| Formula | Space group | Case | Functional | Remark | Result |
|---|---|---|---|---|---|
| Na$_{3}$HgF$_{6}$ | R3 | at 16 GPa | DFT (r2SCAN) | - | change in volume -22.06 % |
| Y$_{2}$SiB$_{3}$ | Fmmm | - | DFT (r2SCAN) | - | resistivity times mean free path along worst axis 20.1 ×10⁻¹⁶ Ω m² |
| Pm-3m MgAg(110) on F-43m ZnS(110) | - | - | r2SCAN+rVV10 | this method failed a lab check: work of separation | work of separation 0.881 J/m² |
| Cu (100) (Fm$\bar{3}$m) on BaCu$_{2}$O$_{2}$ (001) (I4$_{1}$/amd) | - | - | r2SCAN+rVV10 | this method failed a lab check: work of separation | work of separation 1.44 J/m² |
| TlLuSe$_{2}$ | R$\bar{3}$m | T/K = 300 | r2SCAN+rVV10 | - | frequency below which heat is carried (50%) 41 cm-1; frequency below which heat is carried (90%) 145 cm-1 |
| ScGaN$_{2}$(10$\bar{1}$0) surface | R$\bar{3}$m | thickness t = 5.4 Å | LAK | - | surface electron affinity 2.5 eV |
| Ba$_{2}$Mn$_{3}$Sb$_{2}$O$_{2}$(001) surface | I4/mmm | terminated by half a plane of Ba over Sb | DFT (r2SCAN) | - | work function 1.3 eV |
| Zn$_{3}$HgS$_{3}$Te | Amm2 | - | DFT-PBEsol | doubtful: the gap is so narrow that the bands may be inverted | mean electron effective mass 0.08 m_e |